Crystal; Space group; Functional; Result
triclinic Si2Sb2TeSe5; #1; MACE-MPA-0+D3(BJ) (machine-learned potential); "conventional cell volume 270.7 Å³; number of formula units Z 1; volume per atom 27.07 Å³"
rhombohedral Zn2Cd2SeTe3; #160; rev-vdW-DF2; "conventional cell volume (hexagonal axes, 24 atoms) 747.2 Å³; volume per atom 31.13 Å³"
tetragonal Li2TaNbO6; #83; DFT (r2SCAN); conventional cell volume (10 atoms) 113.3 Å³
trigonal Pt2InTe3; #164; r2SCAN+rVV10; "conventional cell volume 298.6 Å³; number of atoms in the cell 12"
trigonal CaCd2P2; #164; DFT-PBEsol; "conventional cell volume 108.4 Å³; number of atoms in the cell 5; volume per atom 21.69 Å³"
triclinic PdGeS4; #2; PET-OMAD-S+D3(BJ) (machine-learned potential); conventional cell volume (Z = 1) 105.8 Å³
orthorhombic Cs3KI4; #65; hybrid DFT (HSE06); "conventional cell volume 900.8 Å³; number of formula units Z 2; volume per atom 56.30 Å³"
rhombohedral FeTi2(PO4)3; #167; r2SCAN+U; conventional cell volume (hexagonal axes, 108 atoms) 1327 Å³
tetragonal ZrHgCd2; #123; DFT (r2SCAN); conventional cell volume (Z = 1) 84.36 Å³
orthorhombic Sc2Ir3Al; #65; DFT (r2SCAN); "conventional cell volume 185.6 Å³; number of atoms in the cell 12"
cubic Rb7Hg4TlTe4; #215; r2SCAN+rVV10; conventional cell volume (16 atoms) 600.2 Å³
tetragonal Mn4CP; #97; DFT (r2SCAN); conventional cell volume (12 atoms) 132.6 Å³
Y6CoBi2; P-62m; SOGGA11; "conventional cell volume 260.6 Å³; number of atoms in the cell 9"
tetragonal ZrCdGa2; #123; BEEF-vdW; "conventional cell volume 75.73 Å³; number of formula units Z 1; volume per atom 18.93 Å³"
trigonal ScGaP2; #156; PW91; "conventional cell volume (Z = 2) 189.5 Å³; volume per atom 23.68 Å³"
cubic Hf2MoPd; #225; SCAN; "conventional cell volume 280.7 Å³; number of atoms in the cell 16"